First-principles data

TbRh3B2 [P6/mmm] was studied in GGA-PBE, where its unit cell volume equals 79.80 Å³ and its number of atoms in the cell equals 6.